tetragonal In3ZnAg4Ba2 (space group P-4m2)
functional: r²SCAN
mean Bader basin volume (Ba): 28.5 Å³
mean Bader basin volume (Ag): 26.4 Å³
mean Bader basin volume (Zn): 21.1 Å³
mean Bader basin volume (In): 26.4 Å³

rhombohedral Rh3InNa4O8 (space group R-3m)
functional: r²SCAN
mean Bader basin volume (Na): 7.6 Å³
mean Bader basin volume (In): 11.5 Å³
mean Bader basin volume (Rh): 12.5 Å³
mean Bader basin volume (O): 12.3 Å³

monoclinic UNd2Cs2S6 (space group C2/m)
functional: r²SCAN+rVV10
mean Bader basin volume (Cs): 38.1 Å³
mean Bader basin volume (Nd): 19.3 Å³
mean Bader basin volume (U): 19.8 Å³
mean Bader basin volume (S): 34.4 Å³

tetragonal RuFeV2 (space group P4/mmm)
functional: r²SCAN
mean Bader basin volume (V): 9.9 Å³
mean Bader basin volume (Fe): 13.7 Å³
mean Bader basin volume (Ru): 17.7 Å³